- Cd3Dy (I4/mmm): v2-sregTM total spin moment per formula unit 0.00 μB
- LiAgNi2F6 (Immm): r2SCAN meta-GGA magnetic moment per formula unit 0.00 μB
- ZnScGaO4 (P2_1/m): r2SCAN meta-GGA total magnetic moment 0.00 μB per formula unit
- WMo2VSe8 (P3m1): DFT-LDA (remark: doubtful: the smearing may have much effect on the result; another spin order may be lower) net magnetic moment 0.55 μB per formula unit
- AuFeFBr3 (P1): rev-vdW-DF2 total magnetic moment per formula unit 0.00 μB
- VMn4Co14 (P-1): r2SCAN meta-GGA net magnetic moment 38.54 μB/formula unit
- KNaMgTiO4 (I-4): GGA-PBEsol magnetic moment per formula unit 0.00 μB
- Ca2V2Ta2O9 (P-3c1): r2SCAN meta-GGA magnetic moment 0.00 μB/formula unit